DFT results

r2SCAN+U run on RbSrCeCl6 (P-31c) finished: energy of formation = -2.62 eV/atom
r2SCAN meta-GGA run on Sc8IrCu2 (C2/m) finished: field gradient Vzz (Cu) = -4.15 ×10²¹ V/m², field gradient's asymmetry (Cu) = 0.48, quadrupole coupling size (Cu) = 22.1 MHz, highest NQR line (Cu) = 11.4 MHz
r2SCAN meta-GGA run on BaNi2P3 (Cmcm) finished: mean Bader basin volume (Ba) = 25.9 Å³, mean Bader basin volume (Ni) = 12.7 Å³, mean Bader basin volume (P) = 21.7 Å³
r2SCAN meta-GGA run on CaPtTl2 (Cmcm) finished: energy of formation = -0.52 eV/atom
RPA@r2SCAN run on ordered LiTa0.5Nb0.5O2 (P-3m1), superlattice period 2 + 2 finished: energy of formation = -2.57 eV/atom
WC run on Ta2Pt (I4/mcm) finished: density of states within about 0.2 eV of the Fermi level = 0.732 states/eV per atom
r2SCAN + SOC run on Sr2PdTiO6 (I4/m) (remark: The undoped crystal's own electrons and holes change the coefficient by 10 μV/K or more up to 10¹⁸ per cm³ at 600 K and up to 10¹⁹ at 900 K, and the second set's often at heavier doping and lower temperature too. Those values, of which some even have their sign reversed, hang on the gap, and on giving electrons and holes the same relaxation time. r2SCAN usually makes a gap too narrow. HSE06 gives these bands a gap of 2.27 eV) finished: undoped conductivity over relaxation time (a, 600 K) = 0.0024 ×10¹⁸ per Ω m s, undoped conductivity over relaxation time (a, 900 K) = 0.10 ×10¹⁸ per Ω m s, undoped conductivity over relaxation time (c, 600 K) = 0.00097 ×10¹⁸ per Ω m s, undoped conductivity over relaxation time (c, 900 K) = 0.060 ×10¹⁸ per Ω m s
HISS run on TaNb2C3 (C2/m) finished: density of states within about 0.4 eV of the Fermi level = 0.257 states/eV per atom